With r²SCAN, we obtain for Y2Co2Ga [Immm] a total spin moment of 2.38 μB per formula unit.
With r²SCAN, we obtain for LiPtH [P4/mmm, no. 123] a total spin moment of 0.00 μB per formula unit.